First-principles data

Calculations on orthorhombic La2PdTe (lanthanum palladium telluride) (Cmcm) with r2SCAN+rVV10 yield an optical reflectivity R at 450 nm of 31 %, an optical reflectivity R at 550 nm of 35 %, an optical reflectivity R at 633 nm of 34 % and an optical reflectivity R at 650 nm of 34 %.
Calculations on Sr2AgSn6 (Amm2) with r²SCAN yield an optical reflectivity R at 450 nm of 55 %, an optical reflectivity R at 550 nm of 61 %, an optical reflectivity R at 633 nm of 66 % and an optical reflectivity R at 650 nm of 66 %.
With r²SCAN, we obtain for tetragonal intermetallic Zr5Ru4Au (P4/mmm) an optical reflectivity R at 450 nm of 46 %, an optical reflectivity R at 550 nm of 50 %, an optical reflectivity R at 633 nm of 53 % and an optical reflectivity R at 650 nm of 53 %.
Calculations on monoclinic Pd8SnSb2 (palladium tin antimonide) (C2/m) with r²SCAN yield an optical reflectivity R at 450 nm of 50 %, an optical reflectivity R at 550 nm of 57 %, an optical reflectivity R at 633 nm of 59 % and an optical reflectivity R at 650 nm of 59 %.
With r²SCAN, we obtain for monoclinic AsCSe2Y4 (P2/m) an optical reflectivity R at 450 nm of 28 %, an optical reflectivity R at 550 nm of 33 %, an optical reflectivity R at 633 nm of 30 % and an optical reflectivity R at 650 nm of 29 %.
With r²SCAN, we obtain for monoclinic intermetallic La6MgRu2 (C2/m) an optical reflectivity R at 450 nm of 56 %, an optical reflectivity R at 550 nm of 57 %, an optical reflectivity R at 633 nm of 56 % and an optical reflectivity R at 650 nm of 55 %.
Calculations on TiNi2Au (Pmmn) with r²SCAN yield an optical reflectivity R at 450 nm of 63 %, an optical reflectivity R at 550 nm of 56 %, an optical reflectivity R at 633 nm of 58 % and an optical reflectivity R at 650 nm of 57 %.
With r²SCAN, we obtain for monoclinic intermetallic Y2RhZn3 (Cm) an optical reflectivity R at 450 nm of 53 %, an optical reflectivity R at 550 nm of 57 %, an optical reflectivity R at 633 nm of 62 % and an optical reflectivity R at 650 nm of 63 %.
With r²SCAN, we obtain for monoclinic intermetallic Ba3Zn2Al4 (C2/m) an optical reflectivity R at 450 nm of 49 %, an optical reflectivity R at 550 nm of 50 %, an optical reflectivity R at 633 nm of 47 % and an optical reflectivity R at 650 nm of 47 %.
With r2SCAN+rVV10, we obtain for SrAg2Sb2 (P4/nmm) an optical reflectivity R at 450 nm of 44 %, an optical reflectivity R at 550 nm of 37 %, an optical reflectivity R at 633 nm of 32 % and an optical reflectivity R at 650 nm of 30 %.
Calculations on Zr6C5 (C2/m) with r²SCAN yield an optical reflectivity R at 450 nm of 44 %, an optical reflectivity R at 550 nm of 44 %, an optical reflectivity R at 633 nm of 43 % and an optical reflectivity R at 650 nm of 43 %.
With r²SCAN, we obtain for tetragonal intermetallic PtAu4Zn5 (P4/mmm) an optical reflectivity R at 450 nm of 57 %, an optical reflectivity R at 550 nm of 67 %, an optical reflectivity R at 633 nm of 82 % and an optical reflectivity R at 650 nm of 84 %.
With r²SCAN, we obtain for tetragonal intermetallic TaRhAuZn (P4mm) an optical reflectivity R at 450 nm of 48 %, an optical reflectivity R at 550 nm of 57 %, an optical reflectivity R at 633 nm of 61 % and an optical reflectivity R at 650 nm of 62 %.
With r²SCAN, we obtain for Ca3Y3Sn4 (Amm2) an optical reflectivity R at 450 nm of 45 %, an optical reflectivity R at 550 nm of 49 %, an optical reflectivity R at 633 nm of 46 % and an optical reflectivity R at 650 nm of 46 %.
With r²SCAN, we obtain for rhombohedral ordered AgGa0.5Al0.5 (R3m) an optical reflectivity R at 450 nm of 76 %, an optical reflectivity R at 550 nm of 75 %, an optical reflectivity R at 633 nm of 76 % and an optical reflectivity R at 650 nm of 76 %.
Calculations on monoclinic intermetallic PtAgZn4 (C2/m) with r²SCAN yield an optical reflectivity R at 450 nm of 56 %, an optical reflectivity R at 550 nm of 65 %, an optical reflectivity R at 633 nm of 67 % and an optical reflectivity R at 650 nm of 67 %.